DFT results

We ran r²SCAN+U on CrLaMgO<sub>6</sub>Sn (space group Pc) and found that its bulk over shear modulus is 2.05, its longitudinal sound speed is 6.95 km/s, its transverse sound speed is 3.78 km/s, its mean sound speed is 4.22 km/s, its Debye temperature is 554 K and its minimum lattice thermal conductivity is 1.6 W/(m K).
We ran r2SCAN meta-GGA on SrYZn10 (space group Pmmm) (remark: metallic, and in good metals electrons carry most of the heat) and found that its bulk over shear modulus is 1.63, its longitudinal sound speed is 4.60 km/s, its transverse sound speed is 2.67 km/s, its mean sound speed is 2.96 km/s, its Debye temperature is 341 K and its minimum lattice thermal conductivity is 0.83 W/(m K).